Rb2Ca2Cl5Br (Cmmm) by LDA → volume of the conventional unit cell 592.6 Å³, number of formula units Z 2
CoIn (Pm-3m) by MS2 → volume of the conventional unit cell 29.88 Å³, number of formula units Z 1
AuCu (Pm-3m) by PBEsol → volume of the conventional unit cell 28.36 Å³, number of formula units Z 1
Hg2TeO3 (Pma2) by r2SCAN+D3(BJ) → volume of the conventional unit cell 235.8 Å³, number of formula units Z 2
Na2Sr3V2F12 (C2/m) by r2SCAN+U → volume of the conventional unit cell 585.6 Å³, number of formula units Z 2
Ba(BrO3)Br (Cmc21) by r2SCAN → volume of the conventional unit cell (24 atoms) 558.7 Å³
TaFeNi2 (P4/mmm) by PBEsol → volume of the conventional unit cell 47.37 Å³, number of atoms in the cell 4
Mn2SnCl6 (Pnnm) by r2SCAN+U → volume of the conventional unit cell (18 atoms) 453.8 Å³, volume per atom 25.21 Å³